Computed values

VFe3Si4 in R3, #146 was studied in DFT-r2SCAN, where its mean Bader basin volume (V) equals 9.3 Å³, its mean Bader basin volume (Fe) equals 11.3 Å³ and its mean Bader basin volume (Si) equals 12.4 Å³.
Mg3In4Sn in C2/m, #12 was studied in DFT-r2SCAN, where its mean Bader basin volume (Mg) equals 8.4 Å³, its mean Bader basin volume (In) equals 31.2 Å³ and its mean Bader basin volume (Sn) equals 40.2 Å³.
Ra2MgCl6 in P2_1/c, #14 was studied in r2SCAN+rVV10, where its mean Bader basin volume (Ra) equals 30.2 Å³, its mean Bader basin volume (Mg) equals 5.2 Å³ and its mean Bader basin volume (Cl) equals 29.3 Å³.
Within r2SCAN+rVV10, Ba5SrSb4 in C2/m is found to have a mean Bader basin volume (Ba) of 32.8 Å³, a mean Bader basin volume (Sr) of 24.7 Å³ and a mean Bader basin volume (Sb) of 61.0 Å³.
Within DFT-r2SCAN, La2CuS4 in P2_1/c, #14 is found to have a mean Bader basin volume (La) of 20.7 Å³, a mean Bader basin volume (Cu) of 13.5 Å³ and a mean Bader basin volume (S) of 25.1 Å³.
CaLa3Mg2 in P4/mmm was studied in DFT-r2SCAN, where its mean Bader basin volume (Ca) equals 23.0 Å³, its mean Bader basin volume (La) equals 38.9 Å³ and its mean Bader basin volume (Mg) equals 31.7 Å³.
CaRh6P4 in P-6m2, #187 was studied in DFT-r2SCAN, where its mean Bader basin volume (Ca) equals 11.7 Å³, its mean Bader basin volume (Rh) equals 14.8 Å³ and its mean Bader basin volume (P) equals 13.7 Å³.
Ag4SBr2 in P2_1/m, #11 was studied in r2SCAN+rVV10, where its mean Bader basin volume (Ag) equals 20.5 Å³, its mean Bader basin volume (S) equals 20.9 Å³ and its mean Bader basin volume (Br) equals 31.0 Å³.
KTlGeTe2S in C2/m, #12 was studied in r2SCAN+rVV10, where its mean Bader basin volume (K) equals 23.1 Å³, its mean Bader basin volume (Tl) equals 32.5 Å³, its mean Bader basin volume (Ge) equals 16.7 Å³, its mean Bader basin volume (Te) equals 46.5 Å³ and its mean Bader basin volume (S) equals 32.1 Å³.
ScRuSb in P-62m, #189 was studied in DFT-r2SCAN, where its mean Bader basin volume (Sc) equals 11.2 Å³, its mean Bader basin volume (Ru) equals 20.9 Å³ and its mean Bader basin volume (Sb) equals 24.2 Å³.
Within DFT-r2SCAN, Ag3AlF6 in C2/m, #12 is found to have a mean Bader basin volume (Ag) of 17.6 Å³, a mean Bader basin volume (Al) of 3.0 Å³ and a mean Bader basin volume (F) of 12.2 Å³.
Within DFT-r2SCAN, TbMnB4 in Pbam, #55 is found to have a mean Bader basin volume (Tb) of 13.6 Å³, a mean Bader basin volume (Mn) of 9.7 Å³ and a mean Bader basin volume (B) of 8.8 Å³.
La6BO6N3 in Cmcm, #63 was studied in DFT-r2SCAN, where its mean Bader basin volume (La) equals 18.8 Å³, its mean Bader basin volume (B) equals 2.2 Å³, its mean Bader basin volume (O) equals 15.0 Å³ and its mean Bader basin volume (N) equals 15.5 Å³.
Mg(SH)I in P6_3mc, #186 was studied in r2SCAN+rVV10, where its mean Bader basin volume (Mg) equals 6.2 Å³, its mean Bader basin volume (H) equals 6.4 Å³, its mean Bader basin volume (S) equals 32.4 Å³ and its mean Bader basin volume (I) equals 45.5 Å³.
USe2Cl2 in C2/m, #12 was studied in r2SCAN+rVV10, where its mean Bader basin volume (U) equals 19.0 Å³, its mean Bader basin volume (Se) equals 30.9 Å³ and its mean Bader basin volume (Cl) equals 29.1 Å³.
LaTiSn in P4/nmm, #129 was studied in DFT-r2SCAN, where its mean Bader basin volume (La) equals 27.5 Å³, its mean Bader basin volume (Ti) equals 16.3 Å³ and its mean Bader basin volume (Sn) equals 38.0 Å³.